Within r²SCAN+rVV10, non-crystalline Ta₀.₇₄Mg₀.₁₉Al₀.₀₇O₂.₁₄₅ (remark: a learned potential made the glass) is found to have a volumetric mass density of 7.09 g/cm³.